DFT results

Calculations on CuPd2O3 (space group Cccm) with r2SCAN+U yield a density of 7.55 g/cm^3 and a formation energy ΔEcp relative to the most competing phases of 0 meV per atom.
Calculations on Cr3ReB8 (space group Pm) with r2SCAN meta-GGA yield a density of 7.38 g/cm^3, a formation energy ΔEcp relative to the most competing phases of 68 meV per atom, a cohesive energy of 5.94 eV per atom and a D(EF) of 0.28 per eV per atom.
Calculations on Tl2Ba2Ca3Cu4O12 (space group I4/mmm) with r2SCAN+rVV10 yield a density of 6.69 g/cm^3, a formation energy ΔEcp relative to the most competing phases of 2 meV per atom, a cohesive energy of 4.76 eV per atom and a D(EF) of 0.10 per eV per atom.
With r2SCAN meta-GGA, we obtain for ScZr3C3Br2 (space group P2/c) a density of 5.55 g/cm^3, a formation energy ΔEcp relative to the most competing phases of -2 meV per atom, a cohesive energy of 6.46 eV per atom and a D(EF) of 0.10 per eV per atom.
Calculations on Pt15ZnSi8 (space group I-4m2) with r2SCAN meta-GGA yield a density of 14.37 g/cm^3, a formation energy ΔEcp relative to the most competing phases of 45 meV per atom, a cohesive energy of 5.87 eV per atom and a D(EF) of 0.30 per eV per atom.
Calculations on Sr4Sb2N (space group I4/mmm) with r2SCAN+rVV10 yield a density of 4.67 g/cm^3.
Calculations on Na2ZnSiS4 (space group I-4) with r2SCAN meta-GGA yield a density of 2.523 g/cm^3, a mean distance to the closest neighbouring atom of 2.323 Å, a lattice parameter a of 6.283 Å, a unit cell dimension c of 8.926 Å and a mean distance d_avg of the 2 nearest atoms from the S site of 2.232 Å.
Calculations on gallium(III) antimonide ((001) plane strained biaxially by -0.8%) with r2SCAN meta-GGA yield a density of 5.565 g/cm^3, a mean distance to the closest neighbouring atom of 2.648 Å, a shortest Ga–neighbor distance in the first coordination shell of 2.648 Å, a distance from Ga to its farthest first-shell neighbor of 2.648 Å and a relative change in the (001) interplanar spacing of 0.682 %. Experimentally, unstrained GaSb (zincblende, F-43m) has a density of 5610 kg/m³ (298 K).
With r2SCAN+rVV10, we obtain for alpha-AgVO3 (space group C2/c) a density of 4.94 g/cm^3 and a cohesive energy of 5.19 eV per atom. In experiments on AgVO3 (orthorhombic), the density is 5200 kg/m³.
Calculations on Zr2TiS3H3I3 (space group Cm) with r2SCAN+D3(BJ) yield a density of 5.199 g/cm^3, a mean distance to the closest neighbouring atom of 2.346 Å, a lattice parameter a of 6.203 Å, a unit cell dimension b of 10.74 Å, a unit cell dimension c of 7.113 Å and a cell angle beta (conventional cell) of 106.9 deg.
Calculations on Sc2Te2S (space group Pbcn) with r2SCAN+rVV10 yield a density of 4.76 g/cm^3, a formation energy ΔEcp relative to the most competing phases of 82 meV per atom and a cohesive energy of 4.92 eV per atom.
With r2SCAN meta-GGA, we obtain for In3AlF6 (space group R-3) a density of 4.78 g/cm^3, a formation energy ΔEcp relative to the most competing phases of 64 meV per atom and a cohesive energy of 4.20 eV per atom.
Calculations on MgZr3Al3 (space group P-6m2) with r2SCAN meta-GGA yield a density of 4.60 g/cm^3, a formation energy ΔEcp relative to the most competing phases of 119 meV per atom, a cohesive energy of 4.57 eV per atom and a D(EF) of 0.58 per eV per atom.
With DFT (PBEsol), we obtain for Mg8Cu9Be4 (space group P1) a density of 4.60 g/cm^3, a formation energy ΔEcp relative to the most competing phases of 73 meV per atom and a D(EF) of 0.35 per eV per atom.
Calculations on ThCu (space group Cmcm) with r2SCAN meta-GGA yield a density of 10.82 g/cm^3, a formation energy ΔEcp relative to the most competing phases of 22 meV per atom, a cohesive energy of 5.03 eV per atom and a D(EF) of 1.14 per eV per atom.
Calculations on Ba2Sr4PbSnO2 (space group Cmmm) with r2SCAN+rVV10 yield a density of 5.65 g/cm^3, a formation energy ΔEcp relative to the most competing phases of 30 meV per atom, a cohesive energy of 4.12 eV per atom and a D(EF) of 0.02 per eV per atom.
With rev-vdW-DF2, we obtain for NbPt3Se6Te2 (space group P3m1) a density of 8.671 g/cm^3, a mean distance to the closest neighbouring atom of 2.603 Å, a lattice parameter a of 3.781 Å, a unit cell dimension c of 21.76 Å and a mean distance d_avg of the 6 nearest atoms from the Nb site of 2.672 Å.
With r2SCAN+U+rVV10, we obtain for NpTiI6 (space group P-31m) a density of 5.22 g/cm^3 and a DFT+SOC formation energy of -1.085 eV per atom.
Calculations on VBe3 (space group Pm-3m) with r2SCAN meta-GGA yield a density of 3.43 g/cm^3, a formation energy ΔEcp relative to the most competing phases of 96 meV per atom, a cohesive energy of 4.14 eV per atom and a D(EF) of 0.33 per eV per atom.
Calculations on TlBi (space group P2_1/m) with r2SCAN meta-GGA yield a density of 10.53 g/cm^3, a formation energy ΔEcp relative to the most competing phases of 33 meV per atom, a cohesive energy of 2.17 eV per atom and a D(EF) of 0.42 per eV per atom.
With r2SCAN meta-GGA, we obtain for Ca2OsH6 (space group Fm-3m) a density of 4.89 g/cm^3, a formation energy ΔEcp relative to the most competing phases of -257 meV per atom and a cohesive energy of 3.63 eV per atom.
Calculations on La7YAl8O24 (space group Pm-3m) with r2SCAN meta-GGA yield a density of 6.41 g/cm^3.
Calculations on Ga3BAs4 (space group I-42m) with r2SCAN meta-GGA yield a density of 5.36 g/cm^3, a formation energy ΔEcp relative to the most competing phases of 81 meV per atom and a cohesive energy of 3.56 eV per atom.
Calculations on amorphous Ta71Zr18Al6Si5 oxide with r2SCAN+rVV10 (remark: a learned potential made the glass) yield a density of 6.77 g/cm^3.